First-principles data

When chalcopyrite SnCdP2 in I-42d, No. 122 is calculated with DFT (PBE), the volume of the unit cell is 419.0 Å³, the number of formula units Z is 4 and the volume per atom is 26.19 Å³.
We ran PBEsol+U on Sr2ZrTiO6 in Pmm2 (remark: doubtful) and found that its volume of the unit cell is 130.6 Å³ and its number of formula units Z is 1.
When tetragonal LaSCl in P4/nmm, No. 129 is calculated with DFT (PBEsol), the volume of the unit cell is 156.8 Å³ and the number of formula units Z is 2.
We ran r2SCAN meta-GGA on Ga4SnC4 in P63mc and found that its volume of the unit cell is 237.4 Å³ and its number of formula units Z is 2.
When trigonal NbHf2C3 in P-3m1, No. 164 is calculated with r²SCAN+rVV10, the volume of the unit cell is 71.76 Å³ and the number of atoms in the cell is 6.
We ran PET-MAD-S 1.6 (machine-learned potential) on tetragonal ZnNa2SiSe4 in I-4, No. 82 and found that its volume of the unit cell is 407.7 Å³ and its number of formula units Z is 2.
When orthorhombic Ru2NiCuLa2Ge4 in C222, No. 21 is calculated with DFT (PBEsol), the volume of the unit cell is 356.1 Å³ and the number of atoms in the cell is 20.
We ran r2SCAN meta-GGA on hexagonal MoZnN2 in P6_3mc, No. 186 and found that its volume of the unit cell (Z = 2) is 84.40 Å³.
We ran r²SCAN+D4 on monoclinic C2O2N2S2 in C2/c, No. 15 and found that its volume of the unit cell (32 atoms) is 449.6 Å³ and its volume per atom is 14.05 Å³.
We ran r2SCAN meta-GGA on Ba3CeIr2O9 in P63/mmc and found that its volume of the unit cell (30 atoms) is 443.7 Å³.
We ran vdW-DF2 on CuSn in P6/mmm and found that its volume of the unit cell (Z = 3) is 136.8 Å³.
We ran DFT (PBEsol) on orthorhombic Zn2SO in Pmc2_1, No. 26 and found that its volume of the unit cell is 120.9 Å³ and its number of formula units Z is 2.
We ran r²SCAN+rVV10 on monoclinic HoTb2Rb3Te6 in C2/m, No. 12 and found that its volume of the unit cell is 880.3 Å³ and its number of atoms in the cell is 24.
We ran DFT (PBEsol) on monoclinic Zn2SnMgO4 in P2/m, No. 10 and found that its volume of the unit cell (Z = 1) is 92.27 Å³.
We ran DFT (PBEsol) on tetragonal CuRuBa2N in P4/mmm, No. 123 and found that its volume of the unit cell (Z = 1) is 118.6 Å³.
We ran PET-OMat-S (machine-learned potential) on AgSiP in R3m and found that its volume of the unit cell (hexagonal axes, Z = 3) is 188.7 Å³ and its volume per atom is 20.97 Å³.
When CaLa2Te3 in P-3m1 is calculated with r2SCAN meta-GGA, the volume of the unit cell (6 atoms) is 202.3 Å³.
When orthorhombic OsErHoB6 in Pbam, No. 55 is calculated with r²SCAN+rVV10, the volume of the unit cell (Z = 4) is 375.8 Å³.
When Au4CuBi4 in I-42m is calculated with HSEsol, the volume of the unit cell is 419.3 Å³ and the number of atoms in the cell is 18.
We ran r2SCAN meta-GGA on Cu3OsCl8 in C222 and found that its volume of the unit cell is 506.4 Å³ and its number of atoms in the cell is 24.
We ran DFT (PBEsol) on K2NaLiCu4Se4 in C2/m and found that its volume of the unit cell is 495.1 Å³ and its number of formula units Z is 2.
When orthorhombic Y2LiO3H in Immm, No. 71 is calculated with DFT (PBEsol), the volume of the unit cell is 141.8 Å³, the number of atoms in the cell is 14 and the volume per atom is 10.13 Å³.
When tetragonal SnCuCaO4 in I4mm, No. 107 is calculated with DFT (PBE), the volume of the unit cell (14 atoms) is 169.6 Å³.
When triclinic Au2LaLiO5 in P1, No. 1 is calculated with r2SCAN meta-GGA, the volume of the unit cell is 122.7 Å³ and the number of atoms in the cell is 9.
We ran r2SCAN meta-GGA on triclinic SnAl2O5 in P-1, No. 2 and found that its volume of the unit cell is 338.2 Å³ and its number of formula units Z is 4.
We ran DFT (PBE) on trigonal Be2BO2N in P3m1, No. 156 and found that its volume of the unit cell is 79.32 Å³, its number of atoms in the cell is 12 and its volume per atom is 6.610 Å³.
We ran MACE-MPA-0 (machine-learned potential) on tetragonal NbAlO4 in I4_1md, No. 109 and found that its volume of the unit cell (Z = 4) is 257.2 Å³.
When cubic TiAg3NaTe4 in P-43m, No. 215 is calculated with SevenNet-l3i5 (machine-learned potential), the volume of the unit cell is 293.5 Å³, the number of atoms in the cell is 9 and the volume per atom is 32.61 Å³.
When orthorhombic Ni5PtMn2 in Pmmm, No. 47 is calculated with DFT (PBEsol), the volume of the unit cell (Z = 1) is 91.53 Å³ and the volume per atom is 11.44 Å³.
We ran r²SCAN+rVV10 on trigonal RhHgCsCl6 in P312, No. 149 and found that its volume of the unit cell (Z = 1) is 283.9 Å³ and its volume per atom is 31.55 Å³.
When RuCo2Si6 in I4/mmm is calculated with PET-OMat-S (machine-learned potential), the volume of the unit cell (Z = 2) is 245.8 Å³.
When monoclinic Zn2Ba2Se3S in C2/m, No. 12 is calculated with r2SCAN meta-GGA, the volume of the unit cell is 1106 Å³ and the number of formula units Z is 4.